Simulation summary

monoclinic B4 Cl5 La4 in C2/m by DFT (r2SCAN) → density of states at the Fermi level 0.067 per eV per atom
monoclinic Hf1 O4 Zn2 in C2/m by DFT (r2SCAN) → harmonic mean of the directional hole effective masses 1.370 m₀
tetragonal B2 Cr1 Ir5 Mg2 in P4/mbm by DFT (r2SCAN) → largest sphere-integrated spin magnetisation 2.47 μB, energy by which the best altermagnetic configuration is favored over the best non-altermagnetic one -75 meV per magnetic atom
inverse Heusler Mn2CoGe in F-43m, Mg substituting for Mn (next to 4 Ge and 4 Mn), 1 in 16 by PBEsol+DMFT → highest long-lived on-site d-electron moment in the paramagnetic (PM) phase 3.014 μB, highest instantaneous on-site magnetic moment of the d electrons 3.272 μB
BaYb2Mo4O16 in C2/c by DFT (r2SCAN) → cell volume per atom 13.6 Å3/atom
trigonal Ag2 In3 in P-3m1, (01-12) facet by DFT (r2SCAN) → surface formation energy 0.43 J m⁻²
monoclinic Ca1 Cl6 Fe2 in C2/m by r²SCAN+U+rVV10 → mean Bader atomic volume of calcium 12.8 Å^3, mean Bader atomic volume of iron 11.0 Å^3, mean Bader atomic volume of chlorine 29.5 Å^3
InAsS3 in Pnma, N on S's site, site 4c at 0.32 0.25 0.2 by hybrid DFT (HSE06) → transition level ε(+/−) measured from the VBM 1.05 eV, transition level ε(+/−) measured down from the CBM 0.61 eV
Zn3In2Te6 in R3 by HSE06 + SOC → undoped electrical conductivity over relaxation time along the a axis at 900 K 0.0019 ×10¹⁸ per Ω m s, intrinsic electrical conductivity in the c direction divided by the relaxation time at 900 K 0.0012 ×10¹⁸ per Ω m s
triclinic Bi6 Te16 Zr9 in P-1 by r²SCAN+rVV10 → computed band gap E_g 0.00 eV
hexagonal Cu2 Te1 Y2 in P-6m2, Ni dopant on a Cu site (Ni_Cu) (site 2 of 2), 1 in 12 by PET-OMat-S (machine-learned potential) → substitution energy E_sub -0.34 eV
orthorhombic B4 Co1 Fe4 Pd3 in Amm2 by DFT (r2SCAN) → DOS within ~0.4 eV of E_F 0.478 states/eV per atom, spin polarization P close to the Fermi level -45.68 %, largest atomic spin magnetic moment 2.973 μB
NiCu3In2 in P-3m1, +2.4% biaxial strain in the (10-10) plane by BLYP → DOS within ~0.2 eV of E_F 0.355 states/eV per atom, avg. in-plane stress (+ = tension) 1.571 GPa
tetragonal Er2 In1 Pd2 in P4/mbm by DFT (r2SCAN) → Drude plasma frequency 3.73 eV, v_F,rms 4.97 ×10⁵ m/s, ρ_0 × λ 19.4 ×10⁻¹⁶ Ω m², minimum plasma energy ħω_p 3.26 eV, maximum Drude plasma frequency 4.51 eV, ρλ product along the best axis 14.8 ×10⁻¹⁶ Ω m²
trigonal As2 Yb1 Zn2 in P-3m1 by r²SCAN + SOC (remark: The undoped crystal's own electrons and holes change the coefficient by 10 μV/K or more up to 10²¹ per cm³ at 300 K, up to 10²¹ at 600 K and up to 10²¹ at 900 K, and the second set's often at heavier doping and lower temperature too. Those values, of which some even have their sign reversed, hang on the overlap, and on giving electrons and holes the same relaxation time. r2SCAN can close a real gap. HSE06 gives these bands a gap of 0.55 eV; The holes are so heavy that they may hop rather than move in bands, which the calculation assumes) → Seebeck coefficient along a at zero doping and T = 300 K -53 μV/K, Seebeck coefficient along a at zero doping and T = 600 K -76 μV/K, Seebeck coefficient along a at zero doping and T = 900 K -85 μV/K, S_c (undoped, 300 K) -25 μV/K, S_c (undoped, 600 K) -44 μV/K, S_c (undoped, 900 K) -42 μV/K
orthorhombic Al1 Ga2 N2 P1 in Imm2, +0.5% biaxial strain in the (100) plane by hybrid DFT (HSE06) → lattice parameter a 3.377 angstrom, cell parameter along the b axis 10.18 angstrom, c-axis length 4.813 angstrom, density ρ 4.524 g/cm^3, mean nearest-neighbour (NN) spacing 1.994 angstrom, shortest bond length from Ga to its first coordination sphere 1.971 angstrom
tetragonal Co1 Ge1 Zr1 in P4/nmm by DFT (r2SCAN) → imaginary dielectric function ε_2 (interband only) at 3 eV 15, imaginary dielectric function ε_2 (interband only) at 5 eV 11
tetragonal NbPd3(001)/fcc Ag(100) junction by r²SCAN+rVV10 → work of separation 2.91 J m⁻², shortest distance across the interface 2.67 angstrom, work function difference (film minus the substrate) 0.462 eV
weberite manganese pyroantimonate by r²SCAN+U → Curie–Weiss temperature -34 K [measured: Mn2Sb2O7 (pyrochlore, Fd-3m): Curie-Weiss temperature -33 K]
non-crystalline Al2HfO5, Fe dopant on an Al site (Fe_Al), mean over sites by hybrid DFT (HSE06) (remark: this method failed its lab check; a learned potential made the glass) → effective correlation energy U for charge state 0 2.69 eV, effective correlation energy U for charge state -1 1.93 eV
orthorhombic Ni1 Pt1 in Amm2, +1% uniaxial strain along [001], other dimensions held by DFT (r2SCAN) → magnetic moment per atom 0.64 μB per atom [measured: unstrained Ni1 Pt1 (disordered, Fm-3m): saturation moment per atom 0.25 μB (disordered, vibrating sample magnetometer)]
Sr3Pd2O6 in C2/c by DFT (r2SCAN) → elastic constant C11 169 GPa, elastic constant C12 81.2 GPa, elastic constant C13 82.4 GPa, elastic constant C22 158 GPa, elastic constant C23 60.6 GPa, elastic constant C33 198 GPa
Ag2HgSiS2Te2 in Aem2 by DFT (r2SCAN) → harmonic mean of the directional hole effective masses 0.269 m₀, 50th-percentile optical transition energy 4.193 eV
tetragonal Co3 Hf2 Zr1 in P4/mmm by DFT (r2SCAN) (remark: metallic, and in good metals electrons carry most of the heat) → K/G 1.85, compressional wave velocity 4.82 km/s, shear sound velocity 2.70 km/s, average sound velocity 3.01 km/s, θ_D 354 K, κ_L,min 0.89 W/m-K
rhombohedral Al1 Ca2 Pt1 in R3m by r²SCAN+rVV10 → ε′(633 nm) -7.2, imaginary part of the dielectric constant at a wavelength of 633 nm 8.0
trigonal Ga1 Sn1 Sr1 in P3m1 by DFT (r2SCAN) → spectral reflectance R(λ) at 450 nm 42 %, spectral reflectance R(λ) at 550 nm 46 %, spectral reflectance R(λ) at 633 nm 51 %, spectral reflectance R(λ) at 650 nm 51 %
hexagonal Cs3 F3 Mo2 O6 in P6_3/mmc by DFT (r2SCAN) → K/G 2.03, compressional wave velocity 2.99 km/s, shear sound velocity 1.63 km/s, average sound velocity 1.82 km/s, θ_D 202 K, κ_L,min 0.48 W/m-K
shirokshinite (KNaMg2Si4O10F2), -1.5% uniaxial strain along [100] by HSEsol → computed E_g (direct) 7.185 eV
orthorhombic S2 Sc2 Te1 in Immm by hybrid DFT (HSE06) → computed E_g^dir 2.07 eV, computed E_g (with SOC) 1.43 eV, computed smallest direct gap including spin–orbit coupling (SOC) 2.04 eV
triclinic Fe1 Li4 O12 Po2 Sb1 in P1 by DFT (r2SCAN) → ΔE_hull 97 meV per atom, cohesive energy (E_coh) 4.05 eV/atom, density ρ 6.30 g/cm^3, formation energy with SOC -1.374 eV/atom
film of Rh(001) on SnO2(110) (rutile type) by r²SCAN+rVV10 → interfacial distance 1.62 angstrom
Ru2GaGe in P4/mmm by DFT (r2SCAN) → 4s-projected electron count per Ge site in the occupied bands 1.2, centroid of the occupied Ge 4s PDOS (E_F = 0) -9.81 eV, 4p-projected electron count per Ge site in the occupied bands 2.5, centroid of the occupied Ge 4p PDOS (E_F = 0) -4.59 eV